DFT (r2SCAN) run on Pd5AgAs (P4/mmm) finished: stiffness matrix element C11 = 198 GPa, stiffness matrix element C12 = 137 GPa, stiffness matrix element C13 = 125 GPa, stiffness matrix element C33 = 205 GPa, stiffness matrix element C44 = 53.1 GPa, stiffness matrix element C66 = 64.0 GPa